SrY2Mg9 (R-3m, #166) was studied in r2SCAN, where its E_hull equals 14 meV atom⁻¹, its atomisation energy per atom equals 2.20 eV per atom, its DOS at EF equals 0.74 per eV per atom, its γ_band equals 20.9 mJ/(mol K²) and its crystallographic density Dx equals 2.49 g cm⁻³. Ca2CoAgN (P4/mmm) was studied in r2SCAN, where its E_hull equals 57 meV atom⁻¹, its atomisation energy per atom equals 3.82 eV per atom, its DOS at EF equals 0.41 per eV per atom, its γ_band equals 4.85 mJ/(mol K²) and its crystallographic density Dx equals 4.76 g cm⁻³. Within r2SCAN, Th2CF2 (P-3m1, #164) is found to have an E_hull of 0.0 meV atom⁻¹, an atomisation energy per atom of 6.70 eV per atom, a DOS at EF of 0.28 per eV per atom, a γ_band of 3.30 mJ/(mol K²), a crystallographic density Dx of 9.97 g cm⁻³ and a formation enthalpy with spin-orbit coupling of -2.435 eV per atom. Within r2SCAN, La2NiCu (Amm2) is found to have an E_hull of 18 meV atom⁻¹, an atomisation energy per atom of 4.30 eV per atom, a DOS at EF of 0.99 per eV per atom, a γ_band of 9.32 mJ/(mol K²) and a crystallographic density Dx of 6.90 g cm⁻³. MnIr2Pt (P4/mmm) was studied in r2SCAN, where its E_hull equals 97 meV atom⁻¹, its atomisation energy per atom equals 6.07 eV per atom, its DOS at EF equals 0.68 per eV per atom, its γ_band equals 6.40 mJ/(mol K²), its crystallographic density Dx equals 18.48 g cm⁻³ and its formation enthalpy with spin-orbit coupling equals -0.283 eV per atom. Within r2SCAN, Ca3YIn2 (Pmc21) is found to have an E_hull of 23 meV atom⁻¹, an atomisation energy per atom of 3.00 eV per atom, a DOS at EF of 0.75 per eV per atom, a γ_band of 10.62 mJ/(mol K²) and a crystallographic density Dx of 3.93 g cm⁻³. Sr3Sn4Sb (I4/mcm, #140) was studied in r2SCAN, where its E_hull equals 14 meV atom⁻¹, its atomisation energy per atom equals 3.36 eV per atom, its DOS at EF equals 0.54 per eV per atom, its γ_band equals 10.24 mJ/(mol K²), its crystallographic density Dx equals 5.54 g cm⁻³ and its formation enthalpy with spin-orbit coupling equals -0.741 eV per atom. Within r²SCAN+rVV10, Ba4TeSeAt2 (P2/m, #10) is found to have an E_hull of 6 meV atom⁻¹, a DOS at EF of 0.51 per eV per atom, a γ_band of 9.68 mJ/(mol K²), a crystallographic density Dx of 5.81 g cm⁻³ and a formation enthalpy with spin-orbit coupling of -1.771 eV per atom. Sr4Pd5ZnP6 (Immm, #71) was studied in r2SCAN, where its E_hull equals 45 meV atom⁻¹, its atomisation energy per atom equals 4.04 eV per atom, its DOS at EF equals 0.27 per eV per atom, its γ_band equals 10.1 mJ/(mol K²) and its crystallographic density Dx equals 6.13 g cm⁻³. Within r2SCAN, MgFeCoP2 (I-4m2, #119) is found to have an E_hull of 59 meV atom⁻¹, an atomisation energy per atom of 4.09 eV per atom, a DOS at EF of 0.30 per eV per atom, a γ_band of 3.50 mJ/(mol K²) and a crystallographic density Dx of 5.32 g cm⁻³. Within r2SCAN, Li3Ce3MnSe8 (R-3m) is found to have an E_hull of 56 meV atom⁻¹, an atomisation energy per atom of 4.31 eV per atom, a DOS at EF of 1.04 per eV per atom, a γ_band of 36.9 mJ/(mol K²) and a crystallographic density Dx of 4.97 g cm⁻³. SrRhCu2Ga4 (R-3m) was studied in r2SCAN, where its E_hull equals 83 meV atom⁻¹, its atomisation energy per atom equals 3.68 eV per atom, its DOS at EF equals 0.32 per eV per atom, its γ_band equals 5.92 mJ/(mol K²) and its crystallographic density Dx equals 6.97 g cm⁻³. ordered Cu3Ge0.25Si0.75 (P4/mmm, #123) was studied in r2SCAN, where its E_hull equals 54 meV atom⁻¹, its atomisation energy per atom equals 4.06 eV per atom, its DOS at EF equals 0.26 per eV per atom, its γ_band equals 2.48 mJ/(mol K²) and its crystallographic density Dx equals 8.07 g cm⁻³. Sc2MgHf (R3m, #160) was studied in r2SCAN, where its E_hull equals 69 meV atom⁻¹, its atomisation energy per atom equals 3.99 eV per atom, its DOS at EF equals 0.99 per eV per atom, its γ_band equals 9.32 mJ/(mol K²), its crystallographic density Dx equals 5.11 g cm⁻³ and its formation enthalpy with spin-orbit coupling equals 0.043 eV per atom. Cu2GaSe3 (Cc) was studied in r2SCAN, where its E_hull equals 0.0 meV atom⁻¹, its atomisation energy per atom equals 3.50 eV per atom, its DOS at EF equals 0.47 per eV per atom, its γ_band equals 6.72 mJ/(mol K²) and its crystallographic density Dx equals 5.64 g cm⁻³. Sr2Cu4SnAs3 (P-4m2) was studied in r2SCAN, where its E_hull equals 35 meV atom⁻¹, its atomisation energy per atom equals 3.66 eV per atom, its DOS at EF equals 0.32 per eV per atom, its γ_band equals 7.6 mJ/(mol K²), its crystallographic density Dx equals 6.62 g cm⁻³ and its formation enthalpy with spin-orbit coupling equals -0.558 eV per atom. Within r2SCAN, Ba2Pd6BAs (R-3m) is found to have an E_hull of 50 meV atom⁻¹, an atomisation energy per atom of 4.39 eV per atom, a DOS at EF of 0.46 per eV per atom, a γ_band of 10.9 mJ/(mol K²) and a crystallographic density Dx of 8.49 g cm⁻³. Co5Ni5Pt2 (C2/m) was studied in r2SCAN, where its E_hull equals 40 meV atom⁻¹, its atomisation energy per atom equals 4.90 eV per atom, its DOS at EF equals 0.64 per eV per atom, its γ_band equals 18.1 mJ/(mol K²), its crystallographic density Dx equals 11.72 g cm⁻³ and its formation enthalpy with spin-orbit coupling equals -0.040 eV per atom. Sc2Ti3Zn2 (R3m) was studied in r2SCAN, where its E_hull equals 78 meV atom⁻¹, its atomisation energy per atom equals 3.73 eV per atom, its DOS at EF equals 0.66 per eV per atom, its γ_band equals 10.92 mJ/(mol K²) and its crystallographic density Dx equals 4.81 g cm⁻³. Within r2SCAN, Pd2Pt3Sb2 (C2/m, #12) is found to have an E_hull of 105 meV atom⁻¹, an atomisation energy per atom of 4.59 eV per atom, a DOS at EF of 0.40 per eV per atom, a γ_band of 6.65 mJ/(mol K²), a crystallographic density Dx of 13.79 g cm⁻³ and a formation enthalpy with spin-orbit coupling of -0.224 eV per atom. Within r2SCAN, Ag2AuGe (F-43m) is found to have an E_hull of 152 meV atom⁻¹, an atomisation energy per atom of 3.16 eV per atom, a DOS at EF of 0.19 per eV per atom, a γ_band of 1.84 mJ/(mol K²), a crystallographic density Dx of 11.43 g cm⁻³ and a formation enthalpy with spin-orbit coupling of 0.103 eV per atom. TiCr2Ni9 (P4/mmm, #123) was studied in r2SCAN, where its E_hull equals 25 meV atom⁻¹, its atomisation energy per atom equals 4.59 eV per atom, its DOS at EF equals 0.78 per eV per atom, its γ_band equals 22.0 mJ/(mol K²) and its crystallographic density Dx equals 8.45 g cm⁻³. ScTi2N3 (Immm, #71) was studied in r2SCAN, where its E_hull equals 18 meV atom⁻¹, its atomisation energy per atom equals 6.63 eV per atom, its DOS at EF equals 0.34 per eV per atom, its γ_band equals 4.86 mJ/(mol K²) and its crystallographic density Dx equals 5.05 g cm⁻³. Nb2MoRh (P4/mmm, #123) was studied in r2SCAN, where its E_hull equals 25 meV atom⁻¹, its atomisation energy per atom equals 6.26 eV per atom, its DOS at EF equals 0.78 per eV per atom, its γ_band equals 7.32 mJ/(mol K²) and its crystallographic density Dx equals 9.78 g cm⁻³.